F-43m BeTe(110) on P-4m2 AlInP2(112) [zincblende (110)] by r2SCAN+rVV10 (remark: not checked against measurements) -> valence offset (film less substrate) 0.45 eV, conduction offset (film less substrate) 0.68 eV
K₂CuPt₂O₆ (C2/m) by r2SCAN+U -> calculated band gap 1.7 eV
LaAgSbO (P4/nmm) by r²SCAN -> field gradient Vzz (Sb) -19.9 ×10²¹ V/m², field gradient's asymmetry (Sb) 0.00, quadrupole coupling size (Sb) 261 MHz, highest NQR line (Sb) 78.4 MHz, field gradient Vzz (O) 0.28 ×10²¹ V/m², field gradient's asymmetry (O) 0.00
monoclinic Ga₂O₃(100)/zircon-type HfSiO₄(110) junction by r2SCAN+rVV10 -> work of separation 0.90 J/m², shortest distance across 1.95 Å, interface dipole -0.04 eV
Ir₂Te₃ (R3̄c) by r²SCAN -> bulk modulus 125 GPa
Na₂Ga₂O₂SSe (Pm), +2% isotropic strain within the (001) plane by HISS -> calculated band gap 4.0 eV
CaLa₂PdO₆ (P2₁/c), mobile electrons by HSE06 + SOC -> highest power factor over relaxation time (300 K) 19 ×10¹⁰ W/(m K² s), highest power factor over relaxation time (600 K) 33 ×10¹⁰ W/(m K² s), highest power factor over relaxation time (900 K) 36 ×10¹⁰ W/(m K² s)
Ag5Se (P-62m), neutral Ag vacancy (next to 9 Ag and 3 Se), 36-atom cell, Ag-rich by r²SCAN (remark: doubtful) -> defect formation energy 0.1 eV
Ca2CuAg (Amm2) by r²SCAN -> nearest neighbours (Cu–Ag) 2.64 Å, nearest neighbours (Ca–Ag) 3.08 Å, nearest neighbours (Ca–Cu) 3.09 Å
TmNiC₂ (Amm2) by r²SCAN -> unscreened plasma energy of free electrons 3.34 eV, least unscreened plasma energy over polarisations 1.90 eV, lowest plasmon 16.99 eV, interband onset 0.47 eV, sunlight absorbed by an opaque piece 57 %, daylight through a 10 nm film 32 %
PmAsO₄ (I4₁/amd) by r²SCAN (remark: 4f levels left out) -> calculated band gap 4.9 eV
YW₂MoO₈ (P2/c) by r2SCAN+U shifted to the HSE06 gap -> calculated onset above band gap 0.03 eV, onset of direct absorption at 10 per μm 2.53 eV, direct absorption at 589 nm 4.4 per μm, efficiency of an ideal solar cell 0.5 μm thick by direct absorption 29.9 %
MnRhPdGa (I-4m2) by r²SCAN -> elastic constant (C11) 256 GPa, elastic constant (C12) 117 GPa, elastic constant (C13) 157 GPa, elastic constant (C33) 227 GPa, elastic constant (C44) 101 GPa, elastic constant (C66) 85.3 GPa
Hg₂Zn₃Te₅ (I4̄m2) by SevenNet-l3i5 (machine-learned potential) -> volume 32 Å³ per atom
C₁₅H₉NO₄ (P1̄) by r2SCAN+rVV10 -> energy above hull 369 meV/atom, cohesive energy 5.37 eV/atom, density 1.59 g/cm³
rock-salt scandium antimonide (Fm3̄m), mobile electrons by r2SCAN + SOC (remark: The undoped crystal's own electrons and holes change the coefficient by 10 μV/K or more up to 10²¹ per cm³ at 300 K, up to 10²¹ at 600 K and up to 10²¹ at 900 K, and the second set's often at heavier doping and lower temperature too. Those values hang on the overlap, and on giving electrons and holes the same relaxation time. r2SCAN can close a real gap. HSE06 gives these bands no gap) -> highest power factor over relaxation time (300 K) 0.81 ×10¹⁰ W/(m K² s), highest power factor over relaxation time (600 K) 3.1 ×10¹⁰ W/(m K² s), highest power factor over relaxation time (900 K) 6.7 ×10¹⁰ W/(m K² s)